DFT results

When cubic GaFe7N2 [Fm-3m, #225] is calculated with r²SCAN, the N_3d(EF) of Fe in states/(eV·Fe atom) is 0.78, the N_4s(EF) of Ga in states/(eV·Ga atom) is 0.089, the N_4p(EF) of Ga in states/(eV·Ga atom) is 0.074 and the N_2p(EF) of N in states/(eV·N atom) is 0.086.

We ran r²SCAN on Ti2CrCu [P4/mmm] and found that its N_3d(EF) of Ti in states/(eV·Ti atom) is 0.93, its N_3d(EF) of Cr in states/(eV·Cr atom) is 0.77 and its N_3d(EF) of Cu in states/(eV·Cu atom) is 0.18.

We ran r²SCAN on tetragonal RhMo2 [I4/mmm, #139] and found that its N_4d(EF) of Mo in states/(eV·Mo atom) is 0.40 and its N_4d(EF) of Rh in states/(eV·Rh atom) is 0.28.

We ran r²SCAN on orthorhombic CoMn3 [Immm, #71] and found that its N_3d(EF) of Mn in states/(eV·Mn atom) is 0.37 and its N_3d(EF) of Co in states/(eV·Co atom) is 0.19.

When monoclinic Al3CoY3 [C2/m, #12] is calculated with r²SCAN, the N_4d(EF) of Y in states/(eV·Y atom) is 0.85, the N_3d(EF) of Co in states/(eV·Co atom) is 0.57 and the N_3p(EF) of Al in states/(eV·Al atom) is 0.34.

We ran r²SCAN on trigonal SnBa3Sb2O9 [P-3m1, #164] and found that its N_5d(EF) of Ba in states/(eV·Ba atom) is 0.002, its N_5s(EF) of Sn in states/(eV·Sn atom) is 0.062, its N_5p(EF) of Sn in states/(eV·Sn atom) is 0.029, its N_5s(EF) of Sb in states/(eV·Sb atom) is 0.18, its N_5p(EF) of Sb in states/(eV·Sb atom) is 0.037 and its N_2p(EF) of O in states/(eV·O atom) is 0.050.

When tetragonal Ga2Ru2CaB [P4/mmm, #123] is calculated with r²SCAN, the N_3d(EF) of Ca in states/(eV·Ca atom) is 0.22, the N_4d(EF) of Ru in states/(eV·Ru atom) is 0.47, the N_4s(EF) of Ga in states/(eV·Ga atom) is 0.025, the N_4p(EF) of Ga in states/(eV·Ga atom) is 0.28 and the N_2p(EF) of B in states/(eV·B atom) is 0.13.

When hexagonal Pt8LaSrB2 [P6/mmm, #191] is calculated with r²SCAN, the N_4d(EF) of Sr in states/(eV·Sr atom) is 0.11, the N_5d(EF) of La in states/(eV·La atom) is 0.11, the N_4f(EF) of La in states/(eV·La atom) is 0.025, the N_5d(EF) of Pt in states/(eV·Pt atom) is 0.27 and the N_2p(EF) of B in states/(eV·B atom) is 0.13.

We ran r²SCAN on tetragonal AuCu2AsSe4 [I-42m, #121] and found that its N_3d(EF) of Cu in states/(eV·Cu atom) is 0.13, its N_5d(EF) of Au in states/(eV·Au atom) is 0.094, its N_4s(EF) of As in states/(eV·As atom) is 0.059, its N_4p(EF) of As in states/(eV·As atom) is 0.018 and its N_4p(EF) of Se in states/(eV·Se atom) is 0.17.

We ran r²SCAN on monoclinic CaSr2Ge2N2 [P2_1/m, #11] and found that its N_4d(EF) of Sr in states/(eV·Sr atom) is 0.14, its N_3d(EF) of Ca in states/(eV·Ca atom) is 0.059, its N_4s(EF) of Ge in states/(eV·Ge atom) is 0.009, its N_4p(EF) of Ge in states/(eV·Ge atom) is 0.22 and its N_2p(EF) of N in states/(eV·N atom) is 0.084.

When Gd3Ni2Hg2 [Cmmm] is calculated with r²SCAN, the N_5d(EF) of Gd in states/(eV·Gd atom) is 0.71, the N_4f(EF) of Gd in states/(eV·Gd atom) is 0.041, the N_3d(EF) of Ni in states/(eV·Ni atom) is 0.46 and the N_5d(EF) of Hg in states/(eV·Hg atom) is 0.027.

We ran r²SCAN on orthorhombic In3Y2Ge [Pmm2, #25] and found that its N_4d(EF) of Y in states/(eV·Y atom) is 0.64, its N_5s(EF) of In in states/(eV·In atom) is 0.060, its N_5p(EF) of In in states/(eV·In atom) is 0.21, its N_4s(EF) of Ge in states/(eV·Ge atom) is 0.085 and its N_4p(EF) of Ge in states/(eV·Ge atom) is 0.15.